Computed values

| Compound | Space group | Functional | Remark | Net magnetic moment [μB/formula unit] |
|---|---|---|---|---|
| LuMgO6SnY | Pc, No. 7 | r2SCAN meta-GGA | - | 0.00 |
| O5V2 | C2/m, No. 12 | r²SCAN+rVV10 | - | 0.00 |
| 1T-FeI2 | - | BEEF-vdW | in its own antiferromagnetic order | 0.00 |
| Bi2CaMn2 | P2_1/m, No. 11 | r2SCAN meta-GGA | not the ground state | 8.45 |